First-principles data

cubic Ru2BeSi (space group Fm-3m, #225) | r2SCAN meta-GGA | density 8.63 g/cm³ | cohesive energy 5.83 eV/atom | states at Fermi level 0.63 per eV per atom
NASICON-type RbHf2(PO4)3 | r2SCAN meta-GGA | density 4.57 g/cm³ | energy above competing phases -48 meV/atom | cohesive energy 6.21 eV/atom [experiment: density = 4.59 g/cm³ (single crystal, directly measured density)]
orthorhombic Ra2YInO5 (space group Ima2, #46) | GGA-PBEsol | density 7.42 g/cm³
orthorhombic CaYScO4 (space group Imma, #74) | GGA-PBE | density 3.82 g/cm³ | energy above competing phases 33 meV/atom | cohesive energy 6.60 eV/atom
Y2AlGe2 (space group P4/mbm) | r2SCAN meta-GGA | density 5.52 g/cm³ | energy above competing phases 24 meV/atom | cohesive energy 4.73 eV/atom | states at Fermi level 0.38 per eV per atom
tetragonal K2ZnSiTe4 (space group I-4, #82) | r2SCAN meta-GGA | density 4.00 g/cm³ | energy above competing phases 20 meV/atom | cohesive energy 2.84 eV/atom
rhombohedral CsTa(PO4)2 (space group R-3, #148) | r2SCAN meta-GGA | density 4.19 g/cm³ | energy above competing phases -21 meV/atom | cohesive energy 5.86 eV/atom
rhombohedral RbYSe2 (space group R-3m, #166) | r2SCAN meta-GGA | density 4.49 g/cm³ | cohesive energy 4.52 eV/atom
tetragonal HfFe2P (space group I4/mmm, #139) | r2SCAN meta-GGA | density 10.62 g/cm³ | energy above competing phases 572 meV/atom | cohesive energy 4.91 eV/atom | states at Fermi level 0.26 per eV per atom
RbTaMoO6 (space group P41) | r2SCAN meta-GGA | density 5.39 g/cm³ | energy above competing phases 4 meV/atom | cohesive energy 6.06 eV/atom
1T-chromium ditelluride (space group P-3m1, #164) | r2SCAN meta-GGA | density 6.33 g/cm³ | energy above competing phases 22 meV/atom | cohesive energy 3.04 eV/atom | states at Fermi level 0.45 per eV per atom
Ra3CoO4 (space group R-3c) | r2SCAN meta-GGA | density 8.19 g/cm³ | cohesive energy 4.83 eV/atom
trigonal CrZrS2 (space group P-3m1, #164) | r2SCAN meta-GGA | density 5.03 g/cm³ | cohesive energy 5.09 eV/atom | states at Fermi level 0.256 per eV per atom
hexagonal NbBeSi (space group P63/mmc, #194) | r2SCAN meta-GGA | density 5.58 g/cm³ | cohesive energy 5.41 eV/atom | states at Fermi level 0.32 per eV per atom
tetragonal CoMnMoO6 (space group P-421m, #113) | r2SCAN+rVV10 | density 5.59 g/cm³ | energy above competing phases 83 meV/atom | cohesive energy 5.36 eV/atom
monoclinic Ho2ZnTiO6 (space group P21/m, #11) | GGA-PBEsol | density 8.04 g/cm³